DFT results

formula; symmetry; theory; result; observed
ordered TcSe0.5S1.5; P-1; r2SCAN+rVV10; "energy above hull 5 meV/atom; cohesive energy 4.91 eV/atom; density 5.44 g/cm³"; -
CsTlRuF6; Imm2; r2SCAN meta-GGA; "energy above hull 36 meV/atom; cohesive energy 3.90 eV/atom; density 4.81 g/cm³; formation energy with spin-orbit coupling -2.286 eV/atom"; -
C19H14Au2Cl2NP; P-1; r2SCAN+rVV10; "energy above hull 233 meV/atom; cohesive energy 5.07 eV/atom; density 2.69 g/cm³; formation energy with spin-orbit coupling -0.002 eV/atom"; -
La2S3; I-42d; r2SCAN+rVV10; "energy above hull 18 meV/atom; cohesive energy 6.06 eV/atom; density 4.98 g/cm³"; La2S3 (phase not stated): cohesive energy = 683.6 kcal/mol, or 5.9288 eV per atom, density = 4.91 g/cm³ (hexagonal)
CH3N4NaO2; P2_1/c; r2SCAN+rVV10; "energy above hull 175 meV/atom; cohesive energy 4.31 eV/atom; density 1.97 g/cm³"; -
LaNbO4; P2/c; r2SCAN meta-GGA; "energy above hull 7 meV/atom; cohesive energy 7.04 eV/atom; density 5.94 g/cm³"; LaNbO4 (monoclinic, C2/c): density = 5.906 g/cm³ (powder, X-ray density, XRD unit cell)
C7H3NO6U; P2_12_12_1; r2SCAN+rVV10; "energy above hull 175 meV/atom; cohesive energy 5.97 eV/atom; density 3.21 g/cm³; formation energy with spin-orbit coupling -1.035 eV/atom"; -
TlBaMnCl5; C2/c; r2SCAN+U+rVV10; "energy above hull 138 meV/atom; density 3.55 g/cm³; formation energy with spin-orbit coupling -1.871 eV/atom"; -